Computed values

orthorhombic Hf<sub>2</sub>CuAl in Amm2, No. 38 by rev-vdW-DF2 (remark: doubtful: it includes the strain energy of another functional's geometry) -> energy of formation -0.2 eV/atom
tetragonal Sc<sub>5</sub>Mg<sub>4</sub>Al in P4/mmm, No. 123 by r²SCAN -> energy of formation -0.1 eV/atom
double perovskite Ba2MgWO6 in Fm-3m by r²SCANh -> energy of formation -3.0 eV/atom
Be2Ge2P3Bi in C2 by r²SCAN -> energy of formation -0.1 eV/atom
Be3Hg2ZnTe6 in P3m1 by r²SCAN -> energy of formation -0.3 eV/atom
orthorhombic YSc<sub>2</sub>Ga<sub>4</sub> in Immm, No. 71 by r²SCAN -> energy of formation -0.7 eV/atom
monoclinic Na<sub>6</sub>Ti<sub>2</sub>O<sub>7</sub> in P2/c, No. 13 by r²SCAN -> energy of formation -2.4 eV/atom
triclinic C<sub>18</sub>H<sub>12</sub>CuS<sub>12</sub> in P-1, No. 2 by r²SCAN+D3(BJ) -> energy of formation 0.0 eV/atom
orthorhombic Ti<sub>4</sub>NbCo<sub>3</sub> in Pmmm, No. 47 by r²SCAN -> energy of formation -0.2 eV/atom
Sc5C3As in Cmcm by r²SCAN -> energy of formation -0.8 eV/atom
alunite (KAl<sub>3</sub>(SO<sub>4</sub>)<sub>2</sub>(OH)<sub>6</sub>) by vdW-DF-cx -> energy of formation -1.9 eV/atom; vs measured: formation enthalpy = -5169.8 kJ/mol (alunite, 298 K, synthetic, almost stoichiometric)
Nb5Ru in P4/mmm by SCAN+rVV10 (remark: doubtful: it includes the strain energy of another functional's geometry) -> energy of formation -0.2 eV/atom
tetragonal Ba<sub>4</sub>CuAuSb<sub>2</sub> in P4/mmm, No. 123 by BEEF-vdW -> energy of formation -0.8 eV/atom
hexagonal Zr<sub>3</sub>BeB<sub>5</sub> in P-62m, No. 189 by r²SCAN -> energy of formation -0.9 eV/atom
monoclinic Al<sub>2</sub>SnGeSb<sub>2</sub>Te<sub>8</sub> in Pm, No. 6 by rev-vdW-DF2 -> energy of formation -0.2 eV/atom
tetragonal Hf<sub>4</sub>GaSn in P4/mcc, No. 124, (1,1) superlattice by r²SCAN -> energy of formation -0.4 eV/atom
orthorhombic Ba<sub>2</sub>YCr<sub>3</sub>O<sub>7</sub> in Pmmm, No. 47 by r²SCAN+U -> energy of formation -2.7 eV/atom
monoclinic CuAgZnSiSe<sub>2</sub>Te<sub>2</sub> in C2, No. 5 by r²SCAN -> energy of formation -0.3 eV/atom
tetragonal MgTiCu<sub>4</sub>Ga<sub>2</sub> in P4/mmm, No. 123 by r²SCAN -> energy of formation -0.2 eV/atom
cubic Zr<sub>6</sub>ZnGa in Pm-3, No. 200 by r²SCAN -> energy of formation -0.2 eV/atom
TiP2Se6 in R3 by r²SCANh -> energy of formation -0.5 eV/atom
orthorhombic Ca<sub>3</sub>Cu<sub>4</sub>Ge<sub>4</sub> in Immm, No. 71 by r²SCAN -> energy of formation -0.5 eV/atom
SrRhNiSb2 in P4/nmm by mBEEF (remark: doubtful: it includes the strain energy of another functional's geometry) -> energy of formation -0.7 eV/atom
monoclinic lutetium tungstate (Lu<sub>2</sub>W<sub>3</sub>O<sub>12</sub>) in C2/c, No. 15 by r²SCAN -> energy of formation -2.8 eV/atom